the thallium lead telluride Tl4PbTe3 (No. 140) was studied in r2SCAN+rVV10, where its magnetic moment equals 0.00 μB/formula unit.
Within revPBE, L12 FePd3 is found to have a magnetic moment of 4.34 μB per formula unit.
Within BEEF-vdW, intermetallic Ti3NbRu3Co (No. 38) (remark: another spin order may be lower) is found to have a total magnetic moment per formula unit of 1.53 μB.
Within r2SCAN+U, the chromium protactinium ruthenium oxide CrPaRuO6 (No. 163) is found to have a magnetic moment of 1.00 μB per formula unit.